Fe3Si [Fm-3m] / phonons alone in PBEsol, with the spins held in order, at 300 K / phonon-limited electrical resistivity at 300 K: 25.52 micro-ohm cm / electron MFP for e-ph scattering ℓe-ph(300 K): 4.9 nm; vs experiment: resistivity 130 μΩ cm (BiF3 type (D03))